{"compound": "C₂N₄O₄S₃", "space_group": "C2/c, No. 15", "method": "rVV10", "unit cell volume [Å³]": 771.9, "number of formula units Z": 4, "volume per atom [Å³]": 14.85}
{"compound": "Cs3KSn", "space_group": "I-43m", "method": "r²SCAN", "unit cell volume [Å³]": 3365, "number of formula units Z": 8, "volume per atom [Å³]": 84.12}
{"compound": "Sc₂IrO₆", "space_group": "P4₂/mnm, No. 136", "method": "r²SCAN", "unit cell volume (18 atoms) [Å³]": 210.1, "volume per atom [Å³]": 11.67}
{"compound": "kawazulite (Bi₂Te₂Se)", "method": "r2SCAN+rVV10", "unit cell volume (hexagonal axes, Z = 3) [Å³]": 498.2, "volume per atom [Å³]": 33.21}
{"compound": "MnGeCl4", "space_group": "C2/m", "method": "r2SCAN+rVV10", "unit cell volume [Å³]": 287.3, "number of atoms in the cell": 12, "volume per atom [Å³]": 23.94}
{"compound": "InPuCl₅", "space_group": "P1, No. 1", "method": "r2SCAN+U", "unit cell volume [Å³]": 411.2, "number of atoms in the cell": 14, "volume per atom [Å³]": 29.37}
{"compound": "Al₃BP₃As", "space_group": "Pmm2, No. 25", "method": "HSE06", "unit cell volume (Z = 2) [Å³]": 298.1, "volume per atom [Å³]": 18.63}
{"compound": "CsPb₂FeO₆", "space_group": "Pm, No. 6", "method": "r2SCAN+U", "unit cell volume [Å³]": 397.0, "number of formula units Z": 2, "volume per atom [Å³]": 19.85}
{"compound": "AgPdZr2F11", "space_group": "C2/m", "method": "r²SCAN", "unit cell volume (30 atoms) [Å³]": 465.0}
{"compound": "DyScS₃", "space_group": "Pnma, No. 62", "method": "r²SCAN", "unit cell volume (Z = 4) [Å³]": 424.0}
{"compound": "La2InGa", "space_group": "P4/mmm", "method": "r2SCAN+D3(BJ)", "unit cell volume (4 atoms) [Å³]": 113.2}
{"compound": "CaZn₅Se₆", "space_group": "C2/m, No. 12", "method": "PET-OMat-S (machine-learned potential)", "unit cell volume (Z = 2) [Å³]": 512.3, "volume per atom [Å³]": 21.35}